DFT results

At the DFT-PBEsol level, TiN (space group P-6m2) (on the lattice of MoN) shows a longitudinal speed of sound in a polycrystal of 9.107 km/s, a transverse speed of sound in a polycrystal of 5.412 km/s and an elastic Debye temperature of 830.5 K. When unstrained TiN (Fm-3m) is measured, the longitudinal speed of sound is 9.4 km/s (Brillouin scattering) and the transverse speed of sound is 5.72 km/s (Brillouin scattering). When unstrained TiN (rock-salt (B1), Fm-3m) is measured, the Debye temperature is 636 K.

At the DFT (r2SCAN) level, YMgCu2Si2 (space group P-3m1) shows a mean interband ε2 from 800 to 2500 nm of 17.

At the hybrid DFT (HSE06) level, a statistically disordered mixed crystal of Sr4Ir0.75Pd0.25O6 (space group R-3c, No. 167) shows a computed band gap of 1.49 eV.

At the hybrid DFT (HSE06) level, CeHf7O16 (space group P1, No. 1) shows a formation energy of -3.57 eV/atom.

At the DFT (r2SCAN) level, Sc3Zr3RuTe2 (space group P-62m, No. 189) shows a wavelength (dip in reflectance) of 480 nm and a reflectance (dip in reflectance) of 45 %.

According to r2SCAN+U, Sr(VO)2(PO4)2 (space group Fdd2, No. 43) has a mean phonon frequency (Sr) of 136 cm-1, a mean phonon frequency (V) of 319 cm-1, a mean phonon frequency (P) of 642 cm-1 and a mean phonon frequency (O) of 506 cm-1.

At the r2SCAN+rVV10 level, BaNiO3(11-20) with a RuGe(100) overlayer shows a work of separation of 1.31 J/m², a shortest distance across of 1.86 Å and an interface dipole of 0.22 eV.

According to DFT (r2SCAN), La3Cu2 (space group R-3, No. 148) has a formation energy of -0.09 eV/atom.